NiCu3Al8 [#5] by GGA-PBE => avg. NN distance at the Ni site (10 neighbors) 2.518 Å